{"compound": "BiScO4", "space_group": "P2/c", "method": "HSE06, on the structure from r²SCANh", "optical dielectric constant ε∞ calculated with HSE06": 4.76}